According to r2SCAN, orthorhombic InIrCa (space group Pnma) has a density of states at the Fermi energy including spin-orbit interaction of 0.47 per eV per atom. At the HSE06 level, Zr3AlC (space group Pm-3m) (remark: doubtful: it includes the strain energy of another functional's geometry) shows a formation energy from the elements of -0.6 eV atom⁻¹. At the r2SCAN level, Ca2Pd5Au5 (space group Pmmm) shows a hyperbolic window width of 0.00 eV and a ⟨ε_2^inter⟩ (800–2500 nm) of 26. According to HSE06 + SOC, mobile holes (h⁺) in tetragonal AlGaAg2Te4 (space group I-4) has a 600 K Seebeck coefficient when doped to 1e+18 carriers per cubic centimeter of 534 uV/K, a 600 K Seebeck coefficient when doped to 1e+19 carriers per cubic centimeter of 341 uV/K, a 600 K Seebeck coefficient when doped to 1e+20 carriers per cubic centimeter of 178 uV/K and a 600 K Seebeck coefficient when doped to 1e+21 carriers per cubic centimeter of 65 uV/K. According to r²SCAN+rVV10, trigonal Mo2RbCs3S8 (space group P-3m1) has an energy separation between the two highest valence bands of 0.00 eV. At the HSE06 level, orthorhombic AuLi3S2 (space group Ibam) shows a calculated E_g^dir of 2.80 eV, a mass density of 4.56 g/cm3 and an energy relative to competing phases of -6 meV atom⁻¹. According to r²SCAN+U+rVV10, triclinic In2MnZnBr6 (space group P1) has a highest spin moment in any atom-centred sphere of 4.37 μB. At the r2SCAN level, Cs2Rb4Be2O5 (space group C2/m) shows a m_e*[010] of 0.39 m0, an electron eff. mass (9° off the (100) normal) of 0.40 m0 and an electron mass 9° off the c-axis of 0.42 m0.